First-principles data

Crystal  Space group  Case  Functional  Result  experiment
Y2Pd9In  P4/mmm  -  r2SCAN meta-GGA  bare Drude plasma energy 3.47 eV; lowest of the three principal unscreened plasma energies 2.51 eV; lowest plasmon frequency 9.44 eV; solar-weighted absorptance of an optically thick sample 45 %; luminous transmittance of a 10 nm thick film 18 %; spectral extent of optical hyperbolicity 0.00 eV  -
ordered In0.5Al0.5N  Pmc21  -  HSE06 hybrid DFT  calculated minimum direct energy gap 2.51 eV; calculated band gap including spin-orbit coupling 2.51 eV  In0.5Al0.5N (alloy, wurtzite, P63mc): optical gap 2.56 eV (film, sputtered on sapphire, degenerate n-type 10^20-10^21 cm-3, Burstein-Moss shifted)
lanthanum lutetium copper oxide (LaLuCu2O5)  Cm  ε_[010] = +1.2%, uniaxial  PBEsol+DMFT  largest persistent d-electron local moment in the paramagnet 0.382 Bohr magnetons; largest instantaneous d-electron local moment 0.909 Bohr magnetons; QP mass enhancement 1.839  -
Sc4Hf2C4NBr  P-3m1  -  r2SCAN meta-GGA  ΔH_f -1.16 eV per atom  -